DFT results

We ran r2SCAN with HSE06 band edges on Sn vacancy in Ag2BeSnS4 (space group I-4) (remark: further charges may be stable) and found that its number of unpaired electrons in the +2 charge state is 0.00, its number of unpaired electrons in the +1 charge state is 1, its number of unpaired electrons in the -1 charge state is 1 and its number of unpaired electrons in the -2 charge state is 0.00.
We ran r2SCAN+rVV10 shifted to the HSE06 gap on C₈H₈N₂S₂ (space group P2₁/c, #14) and found that its direct-transition absorption onset at α = 1 × 10⁴ cm⁻¹ is 3.19 eV, its theoretical absorption edge offset above E_g is 0.04 eV, its direct-transition absorption onset at α = 10 × 10⁴ cm⁻¹ is 3.57 eV, its absorption coefficient at 589 nm from direct transitions is 0.00 per μm and its ideal solar cell efficiency for a 0.5 μm thick absorber with direct absorption only is 2.8 %.
When the XPS Si 2p signal of ZnAg₂SiSe₄ (space group I4̄, #82) (reference: silicon, in space group 227) is calculated with DFT (r2SCAN), the binding energy relative to the valence band maximum is 100.50 eV, the ΔBE is 1.71 eV, the initial-state BE shift is 1.49 eV and the final-state contribution to the CLS is 0.22 eV.
We ran DFT (r2SCAN) on the (111) facet of MnTa (space group Pm3̄m, #221) (without spin polarization) and found that its surface energy per unit area is 3.73 J/m².
When the (211) facet of Pt₄BeS₅ (space group P4₂/m, #84) is calculated with DFT (r2SCAN), the surface ionisation energy is 5.74 eV.
We ran r2SCAN+rVV10 on CsGa3F8 (space group P4/nmm) and found that its average volume per atom is 14.8 Å3/atom.
We ran EAM (force field) on the (112̄0) facet of Ni₃Co (space group R3̄m, #166) (6.1 Å thick) and found that its surface energy per unit area is 2.12 J/m².
We ran DFT (r2SCAN) on CoNi2 (space group Pm) and found that its Co 3d orbital occupancy per atom is 7.7, its centroid of the occupied Co 3d PDOS (E_F = 0) is -2.99 eV, its Ni 3d orbital occupancy per atom is 8.8 and its centroid of the occupied Ni 3d PDOS (E_F = 0) is -2.45 eV.
We ran DFT-PBEsol on InAu₂Hf₂ (space group P4₂/mnm, #136) (remark: without LO-TO splitting) and found that its highest-frequency Γ mode without LO–TO splitting is 183 1/cm.
We ran DFT (r2SCAN) on Na₆H₅F (space group C2/m, #12) and found that its bulk-to-shear modulus ratio is 1.20, its P-wave velocity V_P is 5.95 km/s, its transverse elastic wave velocity v_t is 3.74 km/s, its average sound velocity is 4.12 km/s, its Debye temperature (Θ_D) is 516 K and its minimum lattice thermal conductivity is 1.3 W m-1 K-1.
We ran DFT (r2SCAN) on CuCoTa₄ (space group P4/mcc, #124) and found that its small-sphere absorption in water over the 400–700 nm range is 13 μm²/μm³ and its small-sphere absorption in water over the 700–1350 nm range is 4.3 μm²/μm³.
When Sc3Pt4Al (space group P4/mmm) is calculated with DFT (r2SCAN), the modulus of rigidity is 47.4 GPa, the elastic modulus is 130 GPa, the Poisson's ratio is 0.37, the volumetric mass density is 11.6 g/cm3, the incompressibility K is 160 GPa and the A_U is 0.86.